Calculations on YSbTe (#139) with r2SCAN+rVV10 yield an interband imaginary permittivity ε″ at 3 eV of 12 and an interband imaginary permittivity ε″ at 5 eV of 11.

Calculations on Sr2GdWO6 (#12) with r2SCAN+U yield a mean Bader basin volume V_Bader of Sr of 16.9 Å³, a mean Bader basin volume V_Bader of Gd of 14.1 Å³, a mean Bader basin volume V_Bader of W of 9.6 Å³ and a mean Bader basin volume V_Bader of O of 14.2 Å³.

Calculations on lacunar spinel GaV4Se8 (F-43m) with rVV10 yield a local spin moment on V of 1.17 μ_B.

With r2SCAN with HSE06 band edges, we obtain for a F monovacancy (VF) in cubic KSbF6 (in the growth that favours it most) (remark: By its imaginary polar vibration the perfect crystal would distort at 0 K, and these numbers are for the undistorted form) a formation energy with the Fermi level at midgap of 0.60 eV.

With HSE06 hybrid DFT, we obtain for TiPd7 (#139) (+1.2% biaxial strain in the (100) plane) a calculated Eg of 0.00 eV.

With PBE0, we obtain for Cu2BiScSe4 (#38) a calculated Eg of 1.64 eV.

With r2SCAN meta-GGA, we obtain for a WAs2(001) slab (#12) (As-terminated, with W beneath) an outward displacement of the outermost As atoms relative to the slab centre of -0.24 Å.

Calculations on Heusler Ru2MnGa (Fm-3m) with RPBE yield an E_form of -0.26 eV/atom.

Calculations on a CsI4(102) slab (#14) with r2SCAN+rVV10 yield a surface energy per unit area of 0.14 J/m^2.

Calculations on CuNi3O4 (#65) with r2SCAN+U yield a density of 6.79 g/cm3 and an E_compound − E_competing phases of 48 meV per atom.

With r2SCAN meta-GGA, we obtain for Na2SiO3 (Cmc21) an average partial charge on sodium by Bader partitioning of 0.88 e, an average partial charge on silicon by Bader partitioning of 3.30 e and an average partial charge on oxygen by Bader partitioning of -1.68 e.

Calculations on Cs2Mo2O5(HAsO4)2·H2O (#2) with HSE06 hybrid DFT yield a calculated Eg of 5.01 eV.

Calculations on A15 V3Sn with DFT-LDA yield a calculated Eg of 0.00 eV. As measured, it has a band gap of 0 eV (A15, a metal, no gap).

With HSE06 hybrid DFT, we obtain for SrCaN2 (#12) an electronic contribution to the dielectric constant of 5.51, an optical index n of 2.35, a double refraction of 0.288, a normal-incidence reflectivity from ε∞ of 0.162 and an electronic polarisability of 11.4 Å³ per formula unit.

With r2SCAN meta-GGA, we obtain for Ba3Pd2In9 (Immm) a CIE 1976 lightness of 80, a CIE 1976 a* coordinate of 0.00, a CIELAB b* of 1 and a C*ab of 1.

Calculations on Sc5Pd3 (#193) with r2SCAN meta-GGA yield an ε′(633 nm) of -6.2 and an imaginary dielectric function ε2(633 nm) of 16.

Calculations on La3FeSn (Pm-3m) with r2SCAN meta-GGA yield a total magnetic moment per atom of 0.00 μ_B/atom.

Calculations on KLaTi2O6 (#12) with HSE06+BSE (remark: doubtful) yield an electron–hole binding energy of the lowest direct excitonic state of 1.264 eV, an energy of the first bright exciton of 3.919 eV and a n at 589 nm including e–h interaction of 1.978.

Calculations on ScInSe2 (#166) with r2SCAN+rVV10 yield an E_form of -1.36 eV/atom.

With r2SCAN meta-GGA, we obtain for Rh14CuZn (#123) a 450 nm reflectance of 74 %, a 550 nm reflectance of 78 %, a 633 nm reflectance of 81 % and a 650 nm reflectance of 81 %.

With r2SCAN+rVV10, we obtain for t-HfO2(001) (distorted by relaxation) on top of cubic TaN(100) (remark: an idealized interface; this method failed its lab check) an inverse interface capacitance 1/Ci (ions relaxed) of 0.4 m²/F and an additional equivalent oxide thickness (EOT) including ionic relaxation of 0.1 Å.

Calculations on LaY3O6 (#206) with r2SCAN shifted to the HSE06 gap yield a photon energy at which the direct absorption coefficient reaches 10 μm⁻¹ of 6.11 eV, an absorption coefficient at 589 nm from direct transitions of 0.00 per μm and an ideal PCE at 0.5 μm absorber thickness (direct transitions only) of 0.0 %.

Calculations on Sc6Ru5Zn (#71) with r2SCAN meta-GGA yield a B0 of 138 GPa.

Calculations on Ba2NpO4 (#139) with r2SCAN shifted to the HSE06 gap yield a calculated excess of the optical onset over the energy gap of 0.44 eV, a photon energy at which the direct absorption coefficient reaches 10 μm⁻¹ of 3.64 eV, an absorption coefficient at 589 nm from direct transitions of 0.00 per μm and an ideal PCE at 0.5 μm absorber thickness (direct transitions only) of 3.6 %.